Computed values

When Li2CeP2 (space group P-3m1) (evaluated at temperature T = 300 K) is calculated with DFT (r2SCAN), the lattice contribution to the thermal conductivity along a within one grain of size 100 nm is 6.6 W/(m K), the b-axis κ_ph within one 100 nm crystallite is 6.6 W/(m K) and the κ_L along c in a single 100 nm grain is 2.6 W/(m K).

We ran DFT (r2SCAN) on Ba4AgAuO6 (space group Cmcm) (evaluated at temperature T = 600 K) and found that its lattice contribution to the thermal conductivity along a within one grain of size 100 nm is 1.4 W/(m K), its b-axis κ_ph within one 100 nm crystallite is 1.2 W/(m K) and its κ_L along c in a single 100 nm grain is 1.1 W/(m K).

We ran DFT (r2SCAN) on Sr2InSbO6 (space group P2_1/c) (evaluated at temperature T = 300 K) and found that its lattice contribution to the thermal conductivity along a within one grain of size 100 nm is 2.8 W/(m K), its b-axis κ_ph within one 100 nm crystallite is 2.9 W/(m K) and its κ_L along c in a single 100 nm grain is 2.9 W/(m K).

We ran DFT (r2SCAN) on BaCuMgF7 (space group P2_1/c) (evaluated at temperature T = 300 K) and found that its lattice contribution to the thermal conductivity along a within one grain of size 100 nm is 1.7 W/(m K), its b-axis κ_ph within one 100 nm crystallite is 1.8 W/(m K) and its κ_L along c in a single 100 nm grain is 1.9 W/(m K).